* zirconium silicide Zr3Si (P42/n, tetragonal), (210) slab: DFT-r2SCAN work function Φ 3.61 eV